Ga6AlInAs7Sb [Cm]
functional: GFN1-xTB (tight binding)
cell volume (32 atoms): 778.5 Å³

ZnInAsSe [R3m, No. 160]
functional: LAK
cell volume (hexagonal axes): 324.8 Å³
number of atoms in the cell: 12

MgGeTeO6 [P312]
functional: DFT (PBEsol)
cell volume: 98.19 Å³
number of atoms in the cell: 9

Na3Li(SO4)2·6H2O [R3c, No. 161]
functional: B3LYP
cell volume (hexagonal axes, 192 atoms): 1914 Å³

fluorite-type CoSi2 [Fm-3m]
functional: PET-OMat-S (machine-learned potential)
cell volume (Z = 4): 153.7 Å³
volume per atom: 12.81 Å³

Be12Sb4O21 [Cmc21, No. 36]
functional: DFT (r2SCAN)
cell volume: 1366 Å³
number of atoms in the cell: 148
volume per atom: 9.230 Å³

Lu2Te3 [Fddd]
functional: r2SCAN+D4
cell volume: 2625 Å³
number of formula units Z: 16
volume per atom: 32.81 Å³

Mg4HfAg5 [P4/mmm]
functional: DFT (r2SCAN)
cell volume (Z = 1): 181.9 Å³

Hf2ZrSe6 [C2/m, No. 12]
functional: rev-vdW-DF2
cell volume: 448.9 Å³
number of formula units Z: 2

2H-LiNbS2
functional: DFT (PBE)
cell volume (8 atoms): 127.3 Å³

BaSrMg4Ag6 [P6/mmm, No. 191]
functional: DFT (r2SCAN)
cell volume: 280.3 Å³
number of atoms in the cell: 12
volume per atom: 23.36 Å³

D019 MoIr3
functional: DFT (r2SCAN)
cell volume: 115.0 Å³
number of atoms in the cell: 8
volume per atom: 14.38 Å³

LaZnIn [P63/mmc, No. 194]
functional: DFT (r2SCAN)
cell volume: 156.3 Å³
number of atoms in the cell: 6
volume per atom: 26.05 Å³

D023 HfAl3
functional: DFT (PBEsol)
cell volume: 268.0 Å³
number of atoms in the cell: 16

WGePbO6 [P2]
functional: PET-OMAD-S (machine-learned potential)
cell volume: 185.7 Å³
number of atoms in the cell: 9
volume per atom: 20.64 Å³

TiTa2O6 [P42/mnm, No. 136]
functional: r2SCAN+U+rVV10
cell volume (Z = 2): 210.1 Å³
volume per atom: 11.67 Å³

LiScTe2 [P-3m1, No. 164]
functional: hybrid DFT (HSE06)
cell volume: 102.6 Å³
number of formula units Z: 1

Au2S [Pn-3m, No. 224]
functional: DFT (r2SCAN)
cell volume (6 atoms): 146.8 Å³

LaMgPd [P-62m, No. 189]
functional: DFT (r2SCAN)
cell volume (Z = 3): 216.4 Å³

Cs3BO3 [R-3c]
functional: DFT (r2SCAN)
cell volume (hexagonal axes, 84 atoms): 2047 Å³
volume per atom: 24.37 Å³

Ag8Mn7ThF48 [P-1]
functional: r2SCAN+U
cell volume: 847.4 Å³
number of atoms in the cell: 64

Zn8SeS3Te4 [I-4m2, No. 119]
functional: PBE+D4
cell volume: 777.7 Å³
number of formula units Z: 2
volume per atom: 24.30 Å³

Tl2AsBi [I-42d]
functional: MACE-MPA-0 (machine-learned potential)
cell volume: 581.3 Å³
number of atoms in the cell: 16

AgI [Cmcm, No. 63]
functional: DFT (PBEsol)
cell volume: 211.8 Å³
number of atoms in the cell: 8
volume per atom: 26.47 Å³